First-principles data

According to DFT-PBEsol, SrZrAu$_{2}$ [P4/mmm, no. 123] has a unit cell volume of 91.24 Å³ and a number of formula units Z of 1.
According to DFT-HSE06, θ-Al$_{2}$Cu has a unit cell volume of 177.1 Å³ and a number of formula units Z of 4.
According to DFT-r2SCAN, SrGe$_{2}$As$_{2}$ [R-3m, no. 166] has a unit cell volume (hexagonal axes, 15 atoms) of 361.1 Å³.
At the DFT-HSE06 level, BaSrHfZrO$_{6}$ [F-43m, no. 216] shows a unit cell volume of 574.8 Å³ and a number of formula units Z of 4.
According to DFT-r2SCAN, Gd2ReMnB4 [P21/m] has a unit cell volume (Z = 2) of 205.6 Å³.
According to DFT-HSE06, CaYAg$_{2}$Sn$_{2}$ [P-3m1, no. 164] has a unit cell volume of 148.5 Å³, a number of formula units Z of 1 and a volume per atom of 24.75 Å³.
At the HSE06+D3(BJ) level, C$_{5}$H$_{5}$Br$_{3}$GaN [P2$_{1}$/c, no. 14] shows a unit cell volume (60 atoms) of 965.8 Å³.
At the DFT-r2SCAN level, Pt5Al3 [Cmmm] shows a unit cell volume (16 atoms) of 232.9 Å³ and a volume per atom of 14.55 Å³.
According to r²SCAN+rVV10, YOI [P4/nmm] has a unit cell volume of 141.5 Å³ and a number of atoms in the cell of 6.
At the r²SCAN+rVV10 level, Li2TlBiCl6 [R-3] shows a unit cell volume (hexagonal axes) of 851.1 Å³ and a number of formula units Z of 3.
According to DFT-r2SCAN, PbRe$_{2}$O$_{8}$ [P31m, no. 157] has a unit cell volume of 519.8 Å³ and a number of atoms in the cell of 33.
At the r²SCAN+SOC level, Al$_{3}$Tl$_{2}$P$_{3}$S$_{3}$ [Pm, no. 6] shows a unit cell volume (Z = 1) of 260.3 Å³ and a volume per atom of 23.66 Å³.